First-principles data

Compound	Functional	Remark	Result
AlAs0.75Sb0.25/Al0.6875Ga0.3125As on GaAs(001)	HSE06 + spin-orbit coupling	-	conduction-band offset (Al₀.₆₈₇₅Ga₀.₃₁₂₅As minus AlAs₀.₇₅Sb₀.₂₅) 0.233 eV; valence-band offset (AlAs₀.₇₅Sb₀.₂₅ minus Al₀.₆₈₇₅Ga₀.₃₁₂₅As) 0.316 eV; calculated bandgap of AlAs₀.₇₅Sb₀.₂₅ 1.41 eV; calculated bandgap of Al₀.₆₈₇₅Ga₀.₃₁₂₅As 1.95 eV
Si0.46875Ge0.53125/Si0.90625Sn0.09375 on Si0.5Ge0.5(001)	HSE06 + spin-orbit coupling	-	conduction-band offset (Si₀.₉₀₆₂₅Sn₀.₀₉₃₇₅ minus Si₀.₄₆₈₇₅Ge₀.₅₃₁₂₅) -0.278 eV; valence-band offset (Si₀.₄₆₈₇₅Ge₀.₅₃₁₂₅ minus Si₀.₉₀₆₂₅Sn₀.₀₉₃₇₅) 0.152 eV; calculated bandgap of Si₀.₄₆₈₇₅Ge₀.₅₃₁₂₅ 0.965 eV; calculated bandgap of Si₀.₉₀₆₂₅Sn₀.₀₉₃₇₅ 0.839 eV
In₀.₅₆₂₅Al₀.₀₆₂₅Ga₀.₃₇₅As–Al₀.₃₁₂₅Ga₀.₆₈₇₅As₀.₉₃₇₅Sb₀.₀₆₂₅ heterointerface on InP(001)	HSE06 + spin-orbit coupling	-	conduction-band offset (Al₀.₃₁₂₅Ga₀.₆₈₇₅As₀.₉₃₇₅Sb₀.₀₆₂₅ minus In₀.₅₆₂₅Al₀.₀₆₂₅Ga₀.₃₇₅As) 0.447 eV; valence-band offset (In₀.₅₆₂₅Al₀.₀₆₂₅Ga₀.₃₇₅As minus Al₀.₃₁₂₅Ga₀.₆₈₇₅As₀.₉₃₇₅Sb₀.₀₆₂₅) -0.0959 eV; calculated bandgap of In₀.₅₆₂₅Al₀.₀₆₂₅Ga₀.₃₇₅As 0.691 eV; calculated bandgap of Al₀.₃₁₂₅Ga₀.₆₈₇₅As₀.₉₃₇₅Sb₀.₀₆₂₅ 1.04 eV
GaAs/GaAs0.875P0.125 on GaAs0.25P0.75(001)	HSE06 + spin-orbit coupling	-	conduction-band offset (GaAs₀.₈₇₅P₀.₁₂₅ minus GaAs) 0.061 eV; valence-band offset (GaAs minus GaAs₀.₈₇₅P₀.₁₂₅) 0.077 eV; calculated bandgap of GaAs 1.444 eV; calculated bandgap of GaAs₀.₈₇₅P₀.₁₂₅ 1.582 eV
AlP–Ga₀.₆₈₇₅Al₀.₃₁₂₅As heterointerface on GaAs(001)	HSE06 + spin-orbit coupling	-	conduction-band offset (Ga0.6875Al0.3125As minus AlP) 0.585 eV; valence-band offset (AlP minus Ga0.6875Al0.3125As) -0.753 eV; calculated bandgap of AlP 1.89 eV; calculated bandgap of Ga0.6875Al0.3125As 1.72 eV
Hg0.6875Mg0.3125S/CdS0.5625Se0.4375 on InP(110)	HSE06 + spin-orbit coupling	-	conduction-band offset (CdS₀.₅₆₂₅Se₀.₄₃₇₅ minus Hg₀.₆₈₇₅Mg₀.₃₁₂₅S) 0.467 eV; valence-band offset (Hg₀.₆₈₇₅Mg₀.₃₁₂₅S minus CdS₀.₅₆₂₅Se₀.₄₃₇₅) -0.049 eV; calculated bandgap of Hg₀.₆₈₇₅Mg₀.₃₁₂₅S 1.291 eV; calculated bandgap of CdS₀.₅₆₂₅Se₀.₄₃₇₅ 1.710 eV
Ba₀.₅Sr₀.₅Ti₀.₅Ge₀.₅O₃–Ag₀.₅K₀.₅TaO₃ heterointerface on SrTiO₃(001)	a dielectric-dependent hybrid + spin-orbit coupling	this method failed a lab check: barrier for electrons	conduction-band offset (Ag0.5K0.5TaO3 minus Ba0.5Sr0.5Ti0.5Ge0.5O3) -0.936 eV
In₀.₈₇₅Ga₀.₁₂₅As₀.₈₇₅P₀.₁₂₅–InP heterointerface on InP(001)	HSE06 + spin-orbit coupling	-	conduction-band offset (InP minus In₀.₈₇₅Ga₀.₁₂₅As₀.₈₇₅P₀.₁₂₅) 0.403 eV; valence-band offset (In₀.₈₇₅Ga₀.₁₂₅As₀.₈₇₅P₀.₁₂₅ minus InP) 0.496 eV; calculated bandgap of In₀.₈₇₅Ga₀.₁₂₅As₀.₈₇₅P₀.₁₂₅ 0.485 eV; calculated bandgap of InP 1.384 eV
β-Al0.5In0.25Ga1.25O3/β-AlIn0.25Ga0.75O3 on β-AlIn0.25Ga0.75O3(010)	a dielectric-dependent hybrid + spin-orbit coupling	-	conduction-band offset (β-AlIn₀.₂₅Ga₀.₇₅O₃ minus β-Al₀.₅In₀.₂₅Ga₁.₂₅O₃) 0.410 eV; calculated bandgap of β-Al₀.₅In₀.₂₅Ga₁.₂₅O₃ 5.191 eV; calculated bandgap of β-AlIn₀.₂₅Ga₀.₇₅O₃ 5.796 eV
Sn₀.₀₆₂₅Si₀.₉₃₇₅–Si heterointerface on Ge(001)	HSE06 + spin-orbit coupling	-	conduction-band offset (Si minus Sn0.0625Si0.9375) -0.142 eV; valence-band offset (Sn0.0625Si0.9375 minus Si) 0.0657 eV; calculated bandgap of Sn0.0625Si0.9375 0.545 eV; calculated bandgap of Si 0.469 eV
GaP/In0.125Ga0.875P on In0.125Ga0.875P(001)	HSE06 + spin-orbit coupling	-	conduction-band offset (In₀.₁₂₅Ga₀.₈₇₅P minus GaP) 0.108 eV; valence-band offset (GaP minus In₀.₁₂₅Ga₀.₈₇₅P) 0.021 eV; calculated bandgap of GaP 2.069 eV; calculated bandgap of In₀.₁₂₅Ga₀.₈₇₅P 2.197 eV
In0.4375Al0.5625As/In0.8125Al0.1875P on InP(001)	HSE06 + spin-orbit coupling	-	conduction-band offset (In₀.₈₁₂₅Al₀.₁₈₇₅P minus In₀.₄₃₇₅Al₀.₅₆₂₅As) -0.062 eV; valence-band offset (In₀.₄₃₇₅Al₀.₅₆₂₅As minus In₀.₈₁₂₅Al₀.₁₈₇₅P) 0.210 eV; calculated bandgap of In₀.₄₃₇₅Al₀.₅₆₂₅As 1.528 eV; calculated bandgap of In₀.₈₁₂₅Al₀.₁₈₇₅P 1.676 eV
β-Al1.25In0.5Ga0.25O3–β-Ga1.25Al0.75O3 heterointerface on β-Ga1.25Al0.75O3(001)	a dielectric-dependent hybrid + spin-orbit coupling	-	conduction-band offset (β-Ga1.25Al0.75O3 minus β-Al1.25In0.5Ga0.25O3) 0.251 eV; calculated bandgap of β-Al₁.₂₅In₀.₅Ga₀.₂₅O₃ 5.601 eV; calculated bandgap of β-Ga1.25Al0.75O3 5.937 eV
GaSb₀.₅₆₂₅As₀.₄₃₇₅–Al₀.₁₈₇₅In₀.₈₁₂₅As heterointerface on GaSb(001)	HSE06 + spin-orbit coupling	-	conduction-band offset (Al0.1875In0.8125As minus GaSb0.5625As0.4375) -0.230 eV; valence-band offset (GaSb0.5625As0.4375 minus Al0.1875In0.8125As) 0.544 eV; calculated bandgap of GaSb0.5625As0.4375 0.234 eV; calculated bandgap of Al0.1875In0.8125As 0.548 eV
Ga₀.₉₃₇₅Al₀.₀₆₂₅N–Ga₀.₆₂₅Al₀.₃₇₅N heterointerface on GaN(0001)	HSE06 + spin-orbit coupling	-	conduction-band offset (Ga0.625Al0.375N minus Ga0.9375Al0.0625N) 0.343 eV; calculated bandgap of Ga0.9375Al0.0625N 3.346 eV; calculated bandgap of Ga0.625Al0.375N 3.881 eV
AlP₀.₁₈₇₅As₀.₈₁₂₅–In₀.₃₁₂₅Al₀.₃₁₂₅Ga₀.₃₇₅As₀.₁₂₅P₀.₈₇₅ heterointerface on GaAs₀.₈₁₂₅P₀.₁₈₇₅(001)	HSE06 + spin-orbit coupling	-	conduction-band offset (In0.3125Al0.3125Ga0.375As0.125P0.875 minus AlP0.1875As0.8125) 0.207 eV; valence-band offset (AlP0.1875As0.8125 minus In0.3125Al0.3125Ga0.375As0.125P0.875) -0.054 eV; calculated bandgap of AlP0.1875As0.8125 1.973 eV; calculated bandgap of In₀.₃₁₂₅Al₀.₃₁₂₅Ga₀.₃₇₅As₀.₁₂₅P₀.₈₇₅ 2.125 eV
InP₀.₅₆₂₅As₀.₄₃₇₅–In₀.₃₇₅Al₀.₅₆₂₅Ga₀.₀₆₂₅As₀.₉₃₇₅P₀.₀₆₂₅ heterointerface on InP(001)	HSE06 + spin-orbit coupling	-	conduction-band offset (In0.375Al0.5625Ga0.0625As0.9375P0.0625 minus InP0.5625As0.4375) 0.533 eV; valence-band offset (InP0.5625As0.4375 minus In0.375Al0.5625Ga0.0625As0.9375P0.0625) 0.087 eV; calculated bandgap of InP0.5625As0.4375 0.896 eV; calculated bandgap of In₀.₃₇₅Al₀.₅₆₂₅Ga₀.₀₆₂₅As₀.₉₃₇₅P₀.₀₆₂₅ 1.516 eV
GaSb₀.₄₃₇₅As₀.₅₆₂₅–GaP₀.₂₅As₀.₇₅ heterointerface on GaAs(001)	HSE06 + spin-orbit coupling	-	conduction-band offset (GaP0.25As0.75 minus GaSb0.4375As0.5625) -0.014 eV; valence-band offset (GaSb0.4375As0.5625 minus GaP0.25As0.75) 0.654 eV; calculated bandgap of GaSb0.4375As0.5625 0.866 eV; calculated bandgap of GaP0.25As0.75 1.506 eV
β-Ga1.5Al0.5O3–β-AlGaO3 heterointerface on β-Ga1.5Al0.5O3(2̄01)	a dielectric-dependent hybrid + spin-orbit coupling	-	conduction-band offset (β-AlGaO3 minus β-Ga1.5Al0.5O3) 0.506 eV; calculated bandgap of β-Ga1.5Al0.5O3 5.554 eV; calculated bandgap of β-AlGaO₃ 6.225 eV
AlAs–Ga₀.₈₁₂₅Al₀.₁₈₇₅As heterointerface on GaAs(001)	HSE06 + spin-orbit coupling	-	conduction-band offset (Ga0.8125Al0.1875As minus AlAs) 0.042 eV; valence-band offset (AlAs minus Ga0.8125Al0.1875As) -0.479 eV; calculated bandgap of AlAs 1.971 eV; calculated bandgap of Ga0.8125Al0.1875As 1.534 eV
La0.5Bi0.5Al0.75Sc0.25O3/LaAlO3 on La0.5Bi0.5Al0.75Sc0.25O3(001)	a dielectric-dependent hybrid + spin-orbit coupling	this method failed a lab check: barrier for electrons	conduction-band offset (LaAlO₃ minus La₀.₅Bi₀.₅Al₀.₇₅Sc₀.₂₅O₃) 1.254 eV
In0.3125Ga0.6875As/In0.0625Al0.9375As0.1875P0.8125 on GaAs(001)	HSE06 + spin-orbit coupling	-	conduction-band offset (In₀.₀₆₂₅Al₀.₉₃₇₅As₀.₁₈₇₅P₀.₈₁₂₅ minus In₀.₃₁₂₅Ga₀.₆₈₇₅As) 0.121 eV; valence-band offset (In₀.₃₁₂₅Ga₀.₆₈₇₅As minus In₀.₀₆₂₅Al₀.₉₃₇₅As₀.₁₈₇₅P₀.₈₁₂₅) 0.904 eV; calculated bandgap of In₀.₃₁₂₅Ga₀.₆₈₇₅As 0.878 eV; calculated bandgap of In₀.₀₆₂₅Al₀.₉₃₇₅As₀.₁₈₇₅P₀.₈₁₂₅ 1.90 eV
AlP–AlP₀.₈₁₂₅As₀.₁₈₇₅ heterointerface on GaP(001)	HSE06 + spin-orbit coupling	-	conduction-band offset (AlP0.8125As0.1875 minus AlP) 0.003 eV; valence-band offset (AlP minus AlP0.8125As0.1875) -0.178 eV; calculated bandgap of AlP 2.204 eV; calculated bandgap of AlP0.8125As0.1875 2.029 eV
Ge–Al₀.₆₈₇₅In₀.₃₁₂₅P heterointerface on Ge(110)	HSE06 + spin-orbit coupling	this method failed a lab check: barrier for electrons	conduction-band offset (Al0.6875In0.3125P minus Ge) 0.031 eV